Computed values

1. Pd₃S₂ (R32): r²SCAN electron–phonon coupling constant times mean square phonon energy (r2SCAN, including any spin–orbit correction) 151 meV², α²F-weighted log-average phonon energy from r2SCAN, including any correction for SOC 17.1 meV